{"formula": "zinc-blende CdSe", "sg": "F-43m, no. 216", "observed": "band gap = 1.7 eV (sphalerite, 300 K, direct)", "xc": "GW (G₀W₀@PBE)", "calculated lowest direct band-gap energy E_dir [eV]": 1.278}